Calculated properties

DFT (r2SCAN) predicts that H1 Li1 O7 Sr1 Ta2 (Ama2, no. 40) has an E_above_hull of 19 meV atom⁻¹, a cohesive energy E_c of 6.33 eV per atom, a theoretical density of 6.56 g/cm^3 and a ΔH_f (incl. SOC) of -2.870 eV per atom.